Calculated properties

## CuTeBr (P21/c)
r2SCAN+rVV10 results
exfoliation energy: 16.1 meV/Å²
exfoliation energy: 66 meV/atom
layer ionisation energy: 6.31 eV